Simulation summary

Formula  Space group  Theory  Remark  Result
YbBr2  Pnnm, no. 58  DFT-PBEsol  doubtful: two programs disagree under PBEsol  unit cell volume 184.1 Å³; number of formula units Z 2
Ir2VO7  Pna21, no. 33  r²SCAN+rVV10  -  unit cell volume (40 atoms) 416.8 Å³